compound, space group, system, method, result
P1 Ru1, "Pnma, #62", nonmagnetic calculation, r²SCAN, computed band gap Eg 0.0 eV
YFe4As2, P42/mnm, -, r²SCAN, magnetisation μ0M 1.16 T; Fermi-level spin polarization -62 %
TaRu(110)/magnesium(0001) interface, -, -, r2SCAN+rVV10, interfacial work of separation 2.81 J/m²; minimum atom–atom distance between film and substrate 2.64 Å; work function difference (film minus the substrate) 0.839 eV
Ag1 In1 S4 Sb1, "Imma, #74", -, r²SCAN, density of states at the Fermi level with spin-orbit coupling 0.41 per eV per atom